Simulation summary

Task: estimate the MS-PBEl result for YScAu2Sn2 (P3m1).
Answer: conventional cell volume 133.8 Å³ and number of formula units Z 1

Q: What does r²SCAN+rVV10 give for Pb5CdS3Te3 (P3m1)?
A: The conventional cell volume (12 atoms) is 347.2 Å³ and the volume per atom is 28.93 Å³.

Task: estimate the r²SCAN result for NaSr2TcH6 (Fm-3m, #225).
Answer: volume of the unit cell 481.2 Å³ and number of atoms in the cell 40

Task: estimate the r²SCAN result for K2SrSnI6 (P2/m, #10).
Answer: volume of the unit cell 1077 Å³ and number of formula units Z 2

Task: estimate the AM05 result for Ti2Al3Ag3 (Pm, #6) (remark: doubtful: the cells may differ in a second way, such as a distortion that only some of them made, so their differences needn't come from the stated change).
Answer: cell volume (8 atoms) 128.7 Å³

Q: What does r²SCAN+U+rVV10 give for MnFe2O2F4 (P4_2/mnm, #136)?
A: The volume of the conventional unit cell (Z = 2) is 205.6 Å³ and the volume per atom is 11.42 Å³.

Q: What does PET-OMat-S (machine-learned potential) give for Hf3Ru2Ga (P4/mmm, #123)?
A: The volume of the conventional unit cell (Z = 1) is 105.1 Å³.

Q: What does LAK give for BaSrHfZrO6 (F-43m, #216)?
A: The unit-cell volume is 587.0 Å³ and the number of atoms in the cell is 40.

Task: estimate the r²SCAN+D3(BJ) result for As4Se3 (R-3m).
Answer: unit cell volume (hexagonal axes, 42 atoms) 953.0 Å³

Q: What does r²SCAN+rVV10 give for Zr2TiI6 (P-1, #2)?
A: The unit cell volume (18 atoms) is 607.0 Å³ and the volume per atom is 33.72 Å³.

Q: What does SOGGA give for Ti4Rh4Bi3As (P-43m, #215)?
A: The volume of the conventional unit cell is 225.2 Å³ and the number of formula units Z is 1.

Task: estimate the revPBE result for GaAlO3 (Cm, #8).
Answer: volume of the conventional unit cell (Z = 4) 210.1 Å³ and volume per atom 10.51 Å³

Q: What does GFN1-xTB (tight binding) give for SnSiGe5C (Cm, #8)?
A: The unit cell volume (Z = 2) is 343.3 Å³.

Task: estimate the LDA result for Nb4ZnSnC2 (P-6m2, #187).
Answer: unit cell volume (Z = 1) 118.1 Å³

Q: What does PBEsol give for Sb2O5 (Cmmm)?
A: The cell volume V (Z = 2) is 193.6 Å³.

Task: estimate the r²SCAN result for ZnTiO3 (R-3, #148).
Answer: cell volume (hexagonal axes) 627.8 Å³ and number of atoms in the cell 60

Task: estimate the r²SCAN result for Ni3V2O6 (C2/m, #12).
Answer: unit cell volume 215.4 Å³ and number of formula units Z 2

Q: What does PBE give for FeSnTe2 (P-1, #2)?
A: The unit cell volume is 509.4 Å³, the number of formula units Z is 4 and the volume per atom is 31.84 Å³.

Task: estimate the r²SCAN result for Zr3TaRe4 (Im-3m, #229).
Answer: unit-cell volume (Z = 2) 277.3 Å³

Task: estimate the PBEsol result for Fe3PbSb2 (P-6m2, #187).
Answer: unit-cell volume (Z = 1) 108.8 Å³

Q: What does r²SCAN+rVV10 give for Bi4SeTe5 (R-3m, #166)?
A: The conventional cell volume (hexagonal axes) is 1018 Å³, the number of formula units Z is 3 and the volume per atom is 33.94 Å³.

Task: estimate the PBEsol result for Gd2Ni2In (P4/mbm).
Answer: unit cell volume 194.9 Å³, number of atoms in the cell 10 and volume per atom 19.49 Å³

Task: estimate the PET-MAD-S 1.6 (machine-learned potential) result for Cd4SSeTe2 (Cm, #8).
Answer: cell volume V 496.1 Å³, number of atoms in the cell 16 and volume per atom 31.01 Å³

Task: estimate the r²SCAN result for FeB (I4_1/amd, #141).
Answer: unit-cell volume 130.6 Å³, number of formula units Z 8 and volume per atom 8.160 Å³

Task: estimate the MACE-MPA-0 (machine-learned potential) result for In5N4Sb (R3m).
Answer: unit cell volume (hexagonal axes, 30 atoms) 612.9 Å³

Q: What does r²SCAN+rVV10 give for LiCu2VSe4 (P-42m)?
A: The volume of the unit cell is 184.2 Å³ and the number of formula units Z is 1.

Task: estimate the BEEF-vdW result for pyrochlore Sn2Ta2O7.
Answer: cell volume (88 atoms) 1243 Å³ and volume per atom 14.13 Å³

Task: estimate the MACE-MPA-0 (machine-learned potential) result for La2MnVO6 (P4/mmm, #123).
Answer: unit cell volume (Z = 1) 123.8 Å³ and volume per atom 12.38 Å³

Q: What does r²SCAN give for DyCo3Si2 (P6/mmm, #191)?
A: The conventional cell volume (6 atoms) is 79.80 Å³.

Q: What does r²SCAN+rVV10 give for ZnS (Cmcm, #63)?
A: The unit cell volume is 146.9 Å³, the number of atoms in the cell is 8 and the volume per atom is 18.36 Å³.

Task: estimate the r²SCAN result for Zn3TeSe2 (Imm2, #44).
Answer: unit cell volume 295.0 Å³, number of atoms in the cell 12 and volume per atom 24.58 Å³

Q: What does r²SCAN give for CaLaZnIn (F-43m, #216)?
A: The cell volume V is 447.0 Å³ and the number of atoms in the cell is 16.